At the PBEsol+DMFT level, ScCo<sub>3</sub>B<sub>2</sub> (space group P6/mmm, hexagonal) shows a Sommerfeld coefficient γ of 8.616 mJ/(mol K²).

According to DFT (r2SCAN), PdCuAuGa (space group Pmmm, orthorhombic) has an E above hull of 69 meV per atom, an atomisation energy per atom of 3.85 eV/atom, a Fermi-level density of states of 0.43 per eV per atom, an unenhanced Sommerfeld coefficient γ of 4.04 mJ/(mol K²), a theoretical density of 12.45 g/cm3 and a SOC-corrected formation energy of -0.295 eV/atom.